We ran DFT (r2SCAN) on SnGe₂₅Si₁₄ in No. 81 and found that its unit cell volume is 880.0 Å³ and its number of atoms in the cell is 40.

When HfFeGe in P-62m is calculated with CHGNet 0.3.0 (machine-learned potential), the conventional cell volume (Z = 3) is 139.3 Å³.